Calculated properties

GGA-PBEsol run on Ca3Au2AgTl3 [P-62m] finished: unit-cell volume (Z = 1) = 213.9 Å³
r²SCAN run on HgBiSbF8 [Cm] finished: volume of the unit cell (Z = 2) = 350.8 Å³
r²SCAN run on Zr3N2 [R-3m] finished: unit cell volume (hexagonal axes, Z = 3) = 218.4 Å³
GGA-PBEsol run on NaAlS2 [C2/c] finished: unit cell volume (Z = 4) = 341.0 Å³, volume per atom = 21.31 Å³
GGA-PBEsol run on HfMoN2 [P-6] finished: conventional cell volume (Z = 3) = 135.9 Å³
OFR2 run on BaZn2AgGa [I4mm] finished: conventional cell volume = 219.1 Å³, number of formula units Z = 2
GGA-PBEsol run on beta-NbNO finished: cell volume V = 126.7 Å³, number of atoms in the cell = 12
AM05 run on InGaSb2 [P3m1] finished: volume of the conventional unit cell = 127.3 Å³, number of formula units Z = 1